DFT results

DFT (PBEsol) run on LaBi2O4Br (P4/mmm), -1.6% uniaxial strain along [100] finished: volume = 18.0 Å3/atom